First-principles data

formula; space group; method; unit cell volume [Å³]; number of formula units Z; volume per atom [Å³]
Fe2Ga2Te5; P-1; r2SCAN+rVV10; 1034; 4; 28.71